r2SCAN+U+rVV10 predicts that Cd5Mn3Cl16 in Cm, No. 8 has a nearest-neighbour bond length d(Mn–Cl) of 2.54 Å and a nearest-neighbour bond length d(Cd–Cl) of 2.60 Å.

r²SCAN gives the (11-20) facet of TiV2C2 in R-3m, No. 166 (7.3-Å-thick slab) a density of states N(E) averaged over approximately E_F ± 0.2 eV of 0.586 states/eV per atom.

HSE predicts that Mg15ZnO16 in P4/mmm, No. 123 has a calculated band gap E_g of 6.08 eV.

r²SCAN predicts that YBO2Te in Cmc21 has a maximum Pockels coefficient r_max of 0.75 pm/V, a max. electro-optic FOM (n³r) of 8.93 pm/V and a largest electro-optic n³r normalised to the permittivity along the field of 0.71 pm/V.